{"compound": "scandium(III) chloride", "space_group": "R3̄, rhombohedral", "method": "r²SCAN+rVV10 shifted to the HSE06 gap", "onset of direct absorption at 1 per μm [eV]": 5.37, "calculated onset above band gap [eV]": 0.20, "onset of direct absorption at 10 per μm [eV]": 5.43, "direct absorption at 589 nm [per μm]": 0.00, "efficiency of an ideal solar cell 0.5 μm thick by direct absorption [%]": 0.0}
{"compound": "cubic Ba₂BiTaO₆", "space_group": "Fm3̄m, cubic", "method": "r2SCAN", "bulk modulus [GPa]": 141}
{"compound": "Ni₇Ge", "space_group": "Fm3̄m, cubic", "method": "r2SCAN", "electrons per atom (filled shells, Ni 3d)": 8.8, "band centre from the Fermi level (filled shells, Ni 3d) [eV]": -2.23, "electrons per atom (filled shells, Ge 4s)": 1.5, "band centre from the Fermi level (filled shells, Ge 4s) [eV]": -10.06, "electrons per atom (filled shells, Ge 4p)": 3.1, "band centre from the Fermi level (filled shells, Ge 4p) [eV]": -5.24}
{"compound": "Y4C7", "space_group": "P21/c", "method": "r2SCAN", "energy above hull [meV/atom]": 0.0, "cohesive energy [eV/atom]": 6.79, "density [g/cm³]": 4.59}
{"compound": "La₆Ag₂C", "space_group": "P2₁/c, monoclinic", "method": "r2SCAN", "nearest neighbours (La–C) [Å]": 2.59, "nearest neighbours (La–Ag) [Å]": 3.10}
{"compound": "HfSn2GeO8", "space_group": "Cmm2", "method": "optPBE-vdW", "electron effective mass [m_e]": 0.26}
{"compound": "SrMgAgAu₂", "space_group": "I4̄m2, tetragonal", "method": "r2SCAN", "shear modulus [GPa]": 18.5, "Young's modulus [GPa]": 50.6, "Poisson ratio": 0.37, "density [g/cm³]": 8.88, "hydrostatic bulk modulus [GPa]": 63.5, "universal anisotropy index": 0.85}
{"compound": "Ta₄Nb₅Au", "space_group": "P4/mmm, tetragonal", "method": "r2SCAN", "calculated band gap [eV]": 0.0}